Task: estimate the LDA result for D019 Sc$_3$In.
Answer: unit cell volume (Z = 2) 170.9 Å³